{"compound": "Sn2Ge3S2Se3", "space_group": "R3m", "system": "-1.5% uniaxial strain along [0001]", "method": "DFT-r2SCAN", "volume [Å³ per atom]": 24.4}
{"compound": "CaH2At2", "space_group": "C2/m, monoclinic", "method": "DFT-HSE06", "theoretical band gap [eV]": 4.37}